Computed values

DFT-PBEsol run on CdInPSe [R3m], (11-20) facet, thickness t = 4.2 Å finished: conduction band minimum below the vacuum level = 3.72 eV
DFT-r2SCAN run on Rb2TiO3 [Cmcm] finished: ΔE(VB1–VB2) = 0.00 eV
DFT-r2SCAN run on Y2CrAuC [P4/mmm] finished: magnetization = 0.31 T, spin polarization at E_F = 24 %
r²SCAN+rVV10 run on MoTeSe [P-6m2] finished: modulus of rigidity = 32.5 GPa, modulus of elasticity in tension = 78.6 GPa, Poisson's ratio = 0.21, density = 7.28 g/cc, bulk modulus of elasticity = 36.5 GPa, Ranganathan–Ostoja-Starzewski anisotropy index = 2.8
DFT-r2SCAN run on V6ZnIn [P4/mmm], (111) facet finished: surface energy γ = 2.19 J/m^2
DFT-HSE06 run on Ca2MnSe3 [Pnma] finished: calculated E_g = 2.72 eV
DFT-r2SCAN run on Tc7Fe3 [P2_1] finished: K_0 = 248 GPa
DFT-r2SCAN run on Sm3SiS6Cl [P2_1], (001) facet finished: surface energy γ = 0.53 J/m^2